HSE06 + spin-orbit coupling gives holes in Li3TaO4 (P2/c) a Seebeck coefficient at 900 K (doping 1e+18 per cm³) of 878 μV/K, a Seebeck coefficient at 900 K (doping 1e+19 per cm³) of 679 μV/K, a Seebeck coefficient at 900 K (doping 1e+20 per cm³) of 481 μV/K and a Seebeck coefficient at 900 K (doping 1e+21 per cm³) of 288 μV/K.

rVV10 gives trigonal HfP$_{2}$O$_{6}$F$_{2}$ (P-3m1) a lowest optical phonon at the zone centre (negative if imaginary) of 20.20 cm⁻¹.